Cs2Pa3ReO12 in R-3m / r2SCAN / average Bader volume per Cs atom: 42.0 Å³ / average Bader volume per Pa atom: 15.9 Å³ / average Bader volume per Re atom: 8.6 Å³ / average Bader volume per O atom: 17.1 Å³
SrPd2Sb2 in P21/m / r2SCAN / average Bader volume per Sr atom: 19.6 Å³ / average Bader volume per Pd atom: 22.5 Å³ / average Bader volume per Sb atom: 26.4 Å³
C20H18F4N2NiO6 in P-1 / r2SCAN+rVV10 / average Bader volume per N atom: 13.1 Å³ / average Bader volume per H atom: 5.6 Å³ / average Bader volume per Ni atom: 9.1 Å³ / average Bader volume per C atom: 9.4 Å³ / average Bader volume per O atom: 15.5 Å³ / average Bader volume per F atom: 15.8 Å³
PbHClF2 in P21/m / r2SCAN / average Bader volume per Pb atom: 21.0 Å³ / average Bader volume per H atom: 0.9 Å³ / average Bader volume per Cl atom: 26.6 Å³ / average Bader volume per F atom: 14.5 Å³
WNi14Ge in P4/mmm / r2SCAN / average Bader volume per W atom: 13.2 Å³ / average Bader volume per Ni atom: 10.7 Å³ / average Bader volume per Ge atom: 12.3 Å³
Y3MnRh8 in R3m / r2SCAN / average Bader volume per Y atom: 14.3 Å³ / average Bader volume per Mn atom: 13.8 Å³ / average Bader volume per Rh atom: 18.5 Å³
Ca8Fe5W3O24 in P-1 / r2SCAN+U / average Bader volume per Ca atom: 11.4 Å³ / average Bader volume per Fe atom: 7.8 Å³ / average Bader volume per W atom: 8.4 Å³ / average Bader volume per O atom: 12.8 Å³
Hg4CdSe5 in I-4m2 / r2SCAN+rVV10 / average Bader volume per Hg atom: 27.3 Å³ / average Bader volume per Cd atom: 22.3 Å³ / average Bader volume per Se atom: 31.5 Å³
Ba2AgO2F2 in I4/mmm / r2SCAN / average Bader volume per Ag atom: 20.1 Å³ / average Bader volume per Ba atom: 23.3 Å³ / average Bader volume per O atom: 13.6 Å³ / average Bader volume per F atom: 16.0 Å³
NpMn2 in Fd-3m / r2SCAN / average Bader volume per Np atom: 22.1 Å³ / average Bader volume per Mn atom: 14.8 Å³
LuRhZn4 in F-43m / r2SCAN / average Bader volume per Lu atom: 13.8 Å³ / average Bader volume per Rh atom: 20.9 Å³ / average Bader volume per Zn atom: 13.7 Å³
Mg5CuAg4 in P4/mmm / r2SCAN / average Bader volume per Mg atom: 6.2 Å³ / average Bader volume per Cu atom: 26.1 Å³ / average Bader volume per Ag atom: 29.4 Å³
K5AuSb2 in R-3m / r2SCAN+rVV10 / average Bader volume per K atom: 24.9 Å³ / average Bader volume per Au atom: 41.7 Å³ / average Bader volume per Sb atom: 60.2 Å³
Ca3Ag3AsP2 in P-62m / r2SCAN / average Bader volume per Ca atom: 13.5 Å³ / average Bader volume per Ag atom: 21.1 Å³ / average Bader volume per As atom: 24.9 Å³ / average Bader volume per P atom: 27.5 Å³
Pb5S2I6 in C2/m / r2SCAN+rVV10 / average Bader volume per Pb atom: 26.8 Å³ / average Bader volume per S atom: 26.8 Å³ / average Bader volume per I atom: 46.2 Å³
Ca2CdCl6 in C2/m / r2SCAN+rVV10 / average Bader volume per Ca atom: 13.1 Å³ / average Bader volume per Cd atom: 16.2 Å³ / average Bader volume per Cl atom: 32.6 Å³